r²SCAN+rVV10 run on trigonal CdF₂ [P3̄m1, trigonal] finished: unit cell volume (3 atoms) = 41.67 Å³
r²SCAN+U run on cubic FeF₃ [Fd3̄m, cubic] finished: unit cell volume = 1113 Å³, number of atoms in the cell = 64
DFT (PBEsol) run on CaPbB4C4 [I422] finished: unit cell volume = 232.8 Å³, number of formula units Z = 2, volume per atom = 11.64 Å³
DFT-LDA run on orthorhombic SnHfO₄ [Cmmm, orthorhombic] finished: unit cell volume = 143.2 Å³, number of atoms in the cell = 12
PET-MAD-S 1.6 (machine-learned potential) run on beta-HgS [F4̄3m, cubic] finished: unit cell volume (8 atoms) = 209.1 Å³, volume per atom = 26.14 Å³
r2SCAN meta-GGA run on pyrochlore iridate Sm₂Ir₂O₇ finished: unit cell volume = 1093 Å³, number of atoms in the cell = 88
PBE+D3(BJ) run on hexagonal ZnS [P6₃/mmc, hexagonal] finished: unit cell volume (Z = 2) = 65.05 Å³
PET-OMAD-S (machine-learned potential) run on Ta4Nb3 [P6/mmm] finished: unit cell volume = 126.1 Å³, number of atoms in the cell = 7, volume per atom = 18.01 Å³